Calculated properties

B2 LaMg [Pm-3m]; MACE-MPA-0 (machine-learned potential); unit cell volume (Z = 1): 62.32 Å³
cubic NiCu2 [Fm-3m]; GGA-PBE; unit-cell volume: 166.4 Å³; number of atoms in the cell: 12